Bi(SeO3)Cl (space group P212121) by r2SCAN shifted to the HSE06 gap + SOC → refractive index n along [100] at λ = 589 nm 2.09, refractive index n_b at 589 nm 2.22, refractive index along the c axis at 589 nm 2.12
tetragonal Bi2EuO4Cl (space group P4/mmm) by r2SCAN shifted to the HSE06 gap → n(E ⊥ c) at 589 nm 2.28, refractive index along the c axis at 589 nm 2.19